cesium potassium rhodium chloride (CsK2RhCl6) (R-3, No. 148), at 6 GPa; r2SCAN (remark: without LO-TO splitting); highest phonon wavenumber at q = 0 (without LO–TO splitting): 329 1/cm
tetragonal Sr$_2$AlNbO$_6$ (strontium aluminum niobium oxide) (I4/m), under uniaxial strain of +1.2% in the [110] direction; r2SCAN (remark: doubtful; without LO-TO splitting); highest phonon wavenumber at q = 0 (without LO–TO splitting): 844 1/cm
trigonal Cu-In compound Cu$_2$In$_3$ (P-3m1), fixed Ni$_2$In$_3$ cell; PBEsol (remark: without LO-TO splitting); highest phonon wavenumber at q = 0 (without LO–TO splitting): 213 1/cm
triclinic Sn(PF$_6$)F (P1); r2SCAN+rVV10 (remark: without LO-TO splitting); highest phonon wavenumber at q = 0 (without LO–TO splitting): 844 1/cm
orthorhombic Sr$_2$BeAs$_2$ (strontium beryllium arsenide) (Cmc2$_1$), fixed Sr$_2$BeP$_2$ cell; PET-OMat-S (machine-learned potential) (remark: without LO-TO splitting); highest phonon wavenumber at q = 0 (without LO–TO splitting): 533 1/cm
Ge2O (P-3m1); r2SCAN (remark: without LO-TO splitting); highest phonon wavenumber at q = 0 (without LO–TO splitting): 231 1/cm
MgZr3 (I4/mmm), +0.75% biaxial strain in the (001) plane; PBEsol (remark: without LO-TO splitting); highest phonon wavenumber at q = 0 (without LO–TO splitting): 265 1/cm
NaGeH (P21/m); MACE-MPA-0 (machine-learned potential) (remark: without LO-TO splitting); highest phonon wavenumber at q = 0 (without LO–TO splitting): 1564 1/cm
B7N2P4As (R3m); PET-OMat-S (machine-learned potential) (remark: without LO-TO splitting); highest phonon wavenumber at q = 0 (without LO–TO splitting): 964 1/cm
monoclinic KTlS$_5$ (potassium thallium sulfide) (Cm); MACE-MPA-0 (machine-learned potential) (remark: without LO-TO splitting); highest phonon wavenumber at q = 0 (without LO–TO splitting): 448 1/cm
rhombohedral Mg$_2$SbN (R-3m); LDA (remark: without LO-TO splitting); highest phonon wavenumber at q = 0 (without LO–TO splitting): 497 1/cm
GaTaO4 (F-43m); HSE06 (remark: without LO-TO splitting); highest phonon wavenumber at q = 0 (without LO–TO splitting): 1069 1/cm
tetragonal LaMnO$_4$ (lanthanum manganese oxide) (I4$_1$/amd); r2SCAN+U (remark: without LO-TO splitting); highest phonon wavenumber at q = 0 (without LO–TO splitting): 847 1/cm
BaPbZnO2Br2 (Cm); r2SCAN (remark: without LO-TO splitting); highest phonon wavenumber at q = 0 (without LO–TO splitting): 632 1/cm
triclinic RbSbBrF$_3$ (P-1); r2SCAN (remark: without LO-TO splitting); highest phonon wavenumber at q = 0 (without LO–TO splitting): 550 1/cm
XeCl2 (I4/mmm); rVV10 (remark: without LO-TO splitting); highest phonon wavenumber at q = 0 (without LO–TO splitting): 437 1/cm
monoclinic LiCoPO$_4$ (C2/c); r2SCAN+U (remark: without LO-TO splitting); highest phonon wavenumber at q = 0 (without LO–TO splitting): 1111 1/cm
Zr2Ti2PbSb (I4mm); r2SCAN (remark: without LO-TO splitting); highest phonon wavenumber at q = 0 (without LO–TO splitting): 289 1/cm
half-Heusler TiIrAs; r2SCAN (remark: without LO-TO splitting); highest phonon wavenumber at q = 0 (without LO–TO splitting): 257 1/cm
monoclinic Sc$_2$InYN$_4$ (scandium indium yttrium nitride) (C2/m); PET-OMat-S (machine-learned potential) (remark: without LO-TO splitting); highest phonon wavenumber at q = 0 (without LO–TO splitting): 574 1/cm
CdGe2O5 (C2/c); PBEsol (remark: without LO-TO splitting); highest phonon wavenumber at q = 0 (without LO–TO splitting): 841 1/cm
cubic (NH$_4$)$_2$NaRh(NO$_2$)$_6$ (Fm-3); r2SCAN (remark: has imaginary modes; without LO-TO splitting); highest phonon wavenumber at q = 0 (without LO–TO splitting): 3505 1/cm
orthorhombic Sc$_4$GaN$_5$ (scandium gallium nitride) (Immm); PBEsol (remark: without LO-TO splitting); highest phonon wavenumber at q = 0 (without LO–TO splitting): 658 1/cm
triclinic AgV$_2$F$_{12}$ (silver vanadium fluoride) (P-1); r2SCAN+rVV10 (remark: without LO-TO splitting); highest phonon wavenumber at q = 0 (without LO–TO splitting): 787 1/cm
tetragonal VO$_2$ (vanadium oxide) (I4/m); r2SCAN+U (remark: without LO-TO splitting); highest phonon wavenumber at q = 0 (without LO–TO splitting): 785 1/cm [lab value: VO2 (low-temperature phase, P21/c): highest zone-centre phonon 710 cm⁻¹ (infrared-active, E perpendicular to a_m, infrared spectroscopy)]
α-FeSi$_2$, under uniaxial strain of -2% in the [001] direction; PBEsol (remark: without LO-TO splitting); highest phonon wavenumber at q = 0 (without LO–TO splitting): 589 1/cm
orthorhombic Ba$_3$In$_2$MoO$_9$ (barium indium molybdenum oxide) (Immm); r2SCAN (remark: without LO-TO splitting); highest phonon wavenumber at q = 0 (without LO–TO splitting): 800 1/cm
tetragonal La-Sc-Pt-Zn compound LaScPt$_2$Zn (I-4m2), biaxially strained by +1.5% in the (001) plane; r2SCAN (remark: without LO-TO splitting); highest phonon wavenumber at q = 0 (without LO–TO splitting): 243 1/cm
rock-salt YN (Fm-3m), +2.4% shear strain between [001] and [110]; MACE-MPA-0 (machine-learned potential) (remark: without LO-TO splitting); highest phonon wavenumber at q = 0 (without LO–TO splitting): 200 1/cm
trigonal MoRuIrO$_6$ (molybdenum ruthenium iridium oxide) (P3m1); PET-OMat-S (machine-learned potential) (remark: without LO-TO splitting); highest phonon wavenumber at q = 0 (without LO–TO splitting): 595 1/cm
SrCdAsH (P63mc); r2SCAN (remark: without LO-TO splitting); highest phonon wavenumber at q = 0 (without LO–TO splitting): 1275 1/cm
rhombohedral Ta-Co compound TaCo$_3$ (R-3m); r2SCAN (remark: without LO-TO splitting); highest phonon wavenumber at q = 0 (without LO–TO splitting): 292 1/cm